First-principles data

Pu₂HBr₃ (C2/m) by HSE06 hybrid DFT -> theoretical electronic band gap 0.16 eV